Computed values

| compound | space group | theory | result |
|---|---|---|---|
| SnGa3Ca4 | #25 | r2SCAN meta-GGA | C11 102 GPa; C12 19.9 GPa; C13 18.2 GPa; C22 62.5 GPa; C23 29.1 GPa; C33 76.8 GPa |
| Au3CuLa2 | #25 | r2SCAN meta-GGA | C11 86.1 GPa; C12 58.0 GPa; C13 54.8 GPa; C22 130 GPa; C23 111 GPa; C33 133 GPa |
| Sn2SbTe | I41/amd | r2SCAN+rVV10 | C11 140 GPa; C12 9.2 GPa; C13 18.7 GPa; C33 107 GPa; C44 16.1 GPa; C66 17.1 GPa |
| InZnIr | #47 | r2SCAN meta-GGA | C44 22.9 GPa; C55 63.5 GPa; C66 62.1 GPa |
| TiRuF6 | R-3 | r2SCAN+U | C11 57.6 GPa; C12 -18.0 GPa; C13 22.6 GPa; C33 74.5 GPa; C44 54.1 GPa; C14 -29.4 GPa |
| ordered Ba0.5Sr2.5Au2 | #12 | r2SCAN meta-GGA | C11 41.1 GPa; C12 25.5 GPa; C13 21.6 GPa; C22 45.5 GPa; C23 15.6 GPa; C33 42.8 GPa |
| MgSb2F12 | #5 | r2SCAN+rVV10 | C46 -3.0 GPa |
| monoclinic BiBaO3 | #12 | r2SCAN meta-GGA | C46 -2.0 GPa |
| ScZn2BiO6 | #146 | r2SCAN meta-GGA | C15 3.0 GPa |
| RuNb3 | #123 | r2SCAN meta-GGA | C11 319 GPa; C12 198 GPa; C13 131 GPa; C33 383 GPa; C44 63.7 GPa; C66 133 GPa |
| NbFe2MgO6 | #1 | r2SCAN+U | C11 307 GPa; C12 146 GPa; C13 109 GPa; C22 290 GPa; C23 100 GPa; C33 236 GPa |
| TaTmSr2O6 | #14 | r2SCAN meta-GGA | C44 87.8 GPa; C55 80.9 GPa; C66 95.7 GPa; C15 -1.2 GPa; C25 4.8 GPa; C35 -5.6 GPa |
| Cr2BaAsO10 | #2 | r2SCAN meta-GGA | C24 1.7 GPa; C25 1.8 GPa; C26 4.8 GPa; C34 8.2 GPa; C35 6.3 GPa; C36 -0.8 GPa |
| CuP4S3I | Cmce | r2SCAN+rVV10 | C11 23.5 GPa; C12 13.3 GPa; C13 11.0 GPa; C22 27.3 GPa; C23 7.4 GPa; C33 23.5 GPa |
| C9H10EuNO12 | #2 | r2SCAN+rVV10 | C45 5.4 GPa; C46 1.2 GPa; C56 3.2 GPa |
| Ga2Ag2SeS3 | #5 | r2SCAN meta-GGA | C44 24.7 GPa; C55 16.3 GPa; C66 25.9 GPa; C15 -9.4 GPa; C25 -0.7 GPa; C35 2.3 GPa |
| NiCoV2 | #123 | r2SCAN meta-GGA | C11 336 GPa; C12 107 GPa; C13 158 GPa; C33 361 GPa; C44 131 GPa; C66 23.0 GPa |
| IrCo5Mo2 | #38 | r2SCAN meta-GGA | C11 439 GPa; C12 122 GPa; C13 122 GPa; C22 393 GPa; C23 183 GPa; C33 459 GPa |
| MnAs2Se4 | #12 | r2SCAN+rVV10 | C46 -1.5 GPa |
| Sn6Ir4Y | #121 | r2SCAN meta-GGA | C11 235 GPa; C12 83.1 GPa; C13 87.8 GPa; C33 252 GPa; C44 60.2 GPa; C66 39.2 GPa |
| Ru15Sr16O48 | #2 | r2SCAN meta-GGA | C44 72.4 GPa; C55 72.5 GPa; C66 68.8 GPa; C14 1.1 GPa; C15 -1.3 GPa; C16 -1.1 GPa |
| ZnTi4N2 | #63 | r2SCAN meta-GGA | C11 370 GPa; C12 122 GPa; C13 107 GPa; C22 319 GPa; C23 129 GPa; C33 333 GPa |
| SCl2 | #19 | r2SCAN+rVV10 | C44 5.8 GPa; C55 9.0 GPa; C66 7.0 GPa |
| SrIrGa2 | Cmcm | r2SCAN meta-GGA | C11 141 GPa; C12 27.5 GPa; C13 81.3 GPa; C22 90.3 GPa; C23 36.1 GPa; C33 108 GPa |
| AcHIBr | #160 | r2SCAN+rVV10 | C11 68.9 GPa; C12 16.8 GPa; C13 8.4 GPa; C33 24.3 GPa; C44 6.8 GPa; C14 1.6 GPa |
| SnKAsS5 | #55 | r2SCAN+rVV10 | C44 6.2 GPa; C55 2.5 GPa; C66 16.9 GPa |
| GaMgF5 | #71 | r2SCAN meta-GGA | C44 5.8 GPa; C55 35.6 GPa; C66 12.1 GPa |
| CuHf2Si4 | #63 | r2SCAN meta-GGA | C11 260 GPa; C12 86.7 GPa; C13 99.3 GPa; C22 194 GPa; C23 90.0 GPa; C33 274 GPa |
| Fe10OF19 | #38 | r2SCAN+U | C11 180 GPa; C12 96.7 GPa; C13 95.4 GPa; C22 196 GPa; C23 31.4 GPa; C33 207 GPa |
| Zn6Pt2Ir | #12 | r2SCAN meta-GGA | C46 -3.5 GPa |
| MnTa3B7 | #63 | r2SCAN meta-GGA | C44 217 GPa; C55 238 GPa; C66 222 GPa |
| CdCu2GeTe2S2 | #42 | r2SCAN meta-GGA | C11 100 GPa; C12 29.5 GPa; C13 52.2 GPa; C22 109 GPa; C23 46.9 GPa; C33 78.9 GPa |